DFT results

## Al4BNP4 in R3m
PET-OMat-S (machine-learned potential) results
unit cell volume (hexagonal axes): 503.5 Å³
number of atoms in the cell: 30
volume per atom: 16.78 Å³

## tetragonal InGaN2 in P-4m2, No. 115
DFT (LDA) results
unit cell volume (4 atoms): 51.95 Å³

## trigonal LaYO3 in P3m1, No. 156
WC results
volume of the conventional unit cell (5 atoms): 73.72 Å³

## tetragonal Sr2TiTaO6 in P4/mmm, No. 123
CHGNet 0.3.0 (machine-learned potential) results
unit cell volume (10 atoms): 129.9 Å³